Computed values

With HSE06, we obtain for IrWO5 (I4mm) (remark: doubtful) a cell volume V of 245.4 Å³ and a number of atoms in the cell of 14.